First-principles data

formula; space group; theory; volume of the unit cell [Å³]; number of atoms in the cell
trigonal HfS2Se4Zr2; P3m1; MACE-MPA-0+D3(BJ) (machine-learned potential); 211.2; 9